Computed values

Task: estimate the r2SCAN result for IrGaSn (space group I4/mmm).
Answer: states at the Fermi level per eV per atom of its element (Ir 5d) 0.43, states at the Fermi level per eV per atom of its element (Ga 4s) 0.068, states at the Fermi level per eV per atom of its element (Ga 4p) 0.18, states at the Fermi level per eV per atom of its element (Sn 5s) 0.15 and states at the Fermi level per eV per atom of its element (Sn 5p) 0.15

Task: estimate the r2SCAN with HSE06 band edges result for an O vacancy (V_O) in monoclinic BaAlNbO5 (space group C2/c) (8f site, fractional coordinates 0.2, 0.43, 0.9) (remark: further charges may be stable).
Answer: emission width at 300 K (hole capture at charge +1) 0.71 eV